- AgAl5Te8 in P-42m, holes: r²SCAN + spin-orbit coupling (remark: The undoped crystal's own electrons and holes change the coefficient by 10 μV/K or more up to 10¹⁸ per cm³ at 900 K, and the second set's often at heavier doping and lower temperature too. Those values hang on the gap, and on giving electrons and holes the same relaxation time. r2SCAN usually makes a gap too narrow. HSE06 gives these bands a gap of 1.63 eV) highest power factor normalised by the relaxation time at 300 K 19 ×10¹⁰ W/(m K² s), highest power factor normalised by the relaxation time at 600 K 40 ×10¹⁰ W/(m K² s), highest power factor normalised by the relaxation time at 900 K 55 ×10¹⁰ W/(m K² s)
- Ca2NiO8Ta2 in C2/c: r²SCAN+U absolute value of the nuclear quadrupole coupling constant of nickel 11.7 MHz, highest Ni NQR frequency 5.87 MHz, Ta-site V_zz 6.58 ×10²¹ V/m², Ta quadrupolar asymmetry parameter η_Q 0.67, absolute value of the nuclear quadrupole coupling constant of tantalum 504 MHz, highest Ta NQR frequency 103 MHz
- Al2NiTa6 in P-62m: r2SCAN meta-GGA formation energy from the elements -0.21 eV/atom
- YMn4Ga8 in I4/mmm: r2SCAN meta-GGA Y-site V_zz 5.75 ×10²¹ V/m², Y quadrupolar asymmetry parameter η_Q 0.02, Mn-site V_zz -4.20 ×10²¹ V/m², Mn quadrupolar asymmetry parameter η_Q 0.25, absolute value of the nuclear quadrupole coupling constant of manganese 33.5 MHz, highest Mn NQR frequency 9.94 MHz
- TiNbC2 in P4/mmm, (110) surface, 8.8 Å film: rev-vdW-DF2 electron work function 4.15 eV
- C3In4 in R-3m: HSE06 hybrid DFT (remark: doubtful: it includes the strain energy of another functional's geometry) formation energy from the elements 0.97 eV/atom
- Cr2Cu2SbS6 in C2/m, spins 120° spiral: DFT (PBEsol) net magnetic moment μ 0.00 μB per atom
- GaSi2Y in P4/mmm: DFT-LDA calculated band gap 0.00 eV
- CaCu3Ga2O12Sb2 in Pn-3: r²SCAN+U calculated band gap 2.49 eV
- BCoRh2Sc in P4/mmm: r²SCAN + spin-orbit coupling Sc orbital magnetic moment (spin quantization axis along c) -0.003 Bohr magnetons, Co orbital magnetic moment (spin quantization axis along c) 0.068 Bohr magnetons, Sc orbital moment for magnetization along the a axis -0.002 Bohr magnetons
- TiSb(PO4)3 in R3c: r2SCAN meta-GGA density of states effective mass for electrons 2.5 m_e, 300 K effective density of conduction-band states N_C 9.7e+19 per cm³, energy separation between the two lowest conduction bands 0.00 eV, effective mass of holes 2.6 m_e, hole DOS mass m_dh 2.6 m_e, VB effective density of states at 300 K 1e+20 per cm³
- AmS in Fm-3m: r2SCAN meta-GGA Am 6d PDOS at E_F (states/eV/Am atom) 0.17, Am 5f PDOS at E_F (states/eV/Am atom) 0.41, S 3p PDOS at E_F (states/eV/S atom) 0.072